Calculated properties

Interstitial Se in Al2GeSe (I-42d) was studied in r2SCAN with HSE06 band edges (remark: further charges may be stable), where its (−2/0) thermodynamic transition level above the valence band edge equals 1.67 eV and its (−2/0) thermodynamic transition level below the conduction band edge equals 0.14 eV.
Within DD-RSH-CAM, V_Se in tetragonal Cd4Te2SeS (I-42m) (remark: further charges may be stable) is found to have a (0/+2) thermodynamic transition level above the valence band edge of 1.29 eV and a (0/+2) thermodynamic transition level below the conduction band edge of 0.47 eV.
Ge on Li's site in Li4GeO4 (Cmcm) (site 8e at 0.16 0 0) was studied in DFT-HSE06 (remark: further charges may be stable), where its (+1/+3) thermodynamic transition level above the valence band edge equals 2.54 eV, its (+1/+3) thermodynamic transition level below the conduction band edge equals 3.65 eV, its (0/+1) thermodynamic transition level above the valence band edge equals 4.99 eV, its (0/+1) thermodynamic transition level below the conduction band edge equals 1.20 eV, its (−1/0) thermodynamic transition level above the valence band edge equals 5.19 eV and its (−1/0) thermodynamic transition level below the conduction band edge equals 1.00 eV.
C_O in rutile tin(IV) oxide was studied in DFT-r2SCAN (remark: C_O(+4) may not be converged; the host may rearrange around C_O(+4)), where its (+2/+4) thermodynamic transition level above the valence band edge equals 0.50 eV.
Interstitial H in AgZn2InTe4 (I-42m) was studied in DFT-HSE06, where its (−1/+1) thermodynamic transition level above the valence band edge equals 1.01 eV and its (−1/+1) thermodynamic transition level below the conduction band edge equals 0.52 eV.
F_S in rhombohedral zirconium disulphide (ZrS2) (R-3m) (site 6c at 0 0 0.21) was studied in DFT-HSE06, where its (0/+1) thermodynamic transition level above the valence band edge equals 1.62 eV and its (0/+1) thermodynamic transition level below the conduction band edge equals 0.02 eV.
Within r2SCAN+rVV10 with HSE06 band edges, V_As in monoclinic Sr3Al2As4 (strontium aluminum arsenide) (C2/c) (site 8f at 0.16 0.08 0.57) (remark: further charges may be stable) is found to have a (+1/+2) thermodynamic transition level above the valence band edge of 0.14 eV, a (+1/+2) thermodynamic transition level below the conduction band edge of 1.64 eV, a (0/+1) thermodynamic transition level above the valence band edge of 1.08 eV, a (0/+1) thermodynamic transition level below the conduction band edge of 0.70 eV, a (−1/0) thermodynamic transition level above the valence band edge of 1.35 eV and a (−1/0) thermodynamic transition level below the conduction band edge of 0.42 eV.
Within r2SCAN+rVV10 with HSE06 band edges, V_Hg in monoclinic Hg2CdTe3 (mercury cadmium telluride) (Cc) (site 4a at 0 0.08 0) (remark: further charges may be stable) is found to have a (−2/0) thermodynamic transition level above the valence band edge of 0.12 eV and a (−2/0) thermodynamic transition level below the conduction band edge of 0.36 eV.